compound; space group; case; method; remark; result; expt.
C10H10Cl2N6O; P-1; -; hybrid DFT (HSE06); -; "calculated least direct gap 4.49 eV; calculated band gap with spin-orbit coupling 4.46 eV"; -
CmBr3; Cmcm; -; r²SCAN+rVV10; -; energy of formation -2.06 eV per atom; -
crystalline TaTi on a-HfSiO4, interfacial oxygen 2 nm⁻²; -; -; DFT (r2SCAN); a learned potential made the glass; "work function of the parted electrode 4.304 eV; unrelaxed work of separation 2.050 J/m²"; -
TiFeSr2O6; Fm-3m; -; r²SCAN+U; -; "states at the Fermi level per eV per atom of its element (Sr 4d) 0.002; states at the Fermi level per eV per atom of its element (Fe 3d) 0.26; states at the Fermi level per eV per atom of its element (Ti 3d) 0.061; states at the Fermi level per eV per atom of its element (O 2p) 0.15"; -
Tl8I4Br3F; C2/m; -; r²SCAN+rVV10; -; "energy above hull 60 meV/atom; cohesive energy 2.77 eV/atom; density 6.80 g/cm³; formation energy with spin-orbit coupling -0.813 eV/atom"; -
I8BrCl3; P1; -; r²SCAN+D3(BJ); -; volume 40.5 Å³ per atom; -
Pnnm Zr2Se(100) on Fm-3m CaO(100); -; -; r²SCAN+rVV10; -; "shortest distance across 2.03 Å; interface dipole 1.90 eV"; -
Sc8As3PS3; R-3m; -; DFT (r2SCAN); -; "electrons per atom (filled shells, Sc 3d) 1.9; band centre from the Fermi level (filled shells, Sc 3d) -2.94 eV; electrons per atom (filled shells, As 4s) 1.6; band centre from the Fermi level (filled shells, As 4s) -11.51 eV; electrons per atom (filled shells, As 4p) 4.1; band centre from the Fermi level (filled shells, As 4p) -3.33 eV"; -
ordered Rb0.5K0.5PtO2; Amm2; -; DFT (r2SCAN); -; "electrons per atom (filled shells, Rb 4p) 6.0; band centre from the valence band top (filled shells, Rb 4p) -10.28 eV; electrons per atom (filled shells, K 3p) 6.0; band centre from the valence band top (filled shells, K 3p) -13.32 eV; electrons per atom (filled shells, Pt 5d) 8.0; band centre from the valence band top (filled shells, Pt 5d) -2.90 eV"; -
ThNaCsCl6; P-31c; -; r²SCAN+rVV10 shifted to the HSE06 gap; -; "onset of direct absorption at 1 per μm 6.91 eV; calculated onset above band gap 0.11 eV; onset of direct absorption at 10 per μm 6.99 eV; direct absorption at 589 nm 0.00 per μm; efficiency of an ideal solar cell 0.5 μm thick by direct absorption 0.0 %"; -
InIr5Sc4; P4/mmm; -; DFT (r2SCAN); -; energy of formation -0.94 eV per atom; -
Ho2Ge2O7; P41212; -; DFT (r2SCAN); -; "electron mass (in the ab plane) 0.50 m_e; electron mass (along c) 0.37 m_e"; -
SrTe3O8; P42/m; (110) slab, outermost layer a half layer of Sr, subsurface O, from the bulk band edges; DFT (r2SCAN); -; surface ionization energy 5.22 eV; -
CsCl-type CsI; Pm-3m; -; SCAN; -; TO phonon at Γ 59.0 cm⁻¹; zone-centre TO phonon 63.7 cm⁻¹ (CsCl structure, 298 K, inelastic neutron scattering)
ordered SnTe0.5S0.5; Pmc21; -; r²SCAN+rVV10; -; volume 28.9 Å³ per atom; -
PbAt2; -; 2D sheet, two layers, parallel, At over a deeper At; rev-vdW-DF2; -; binding energy of the two layers 0.201 J/m²; -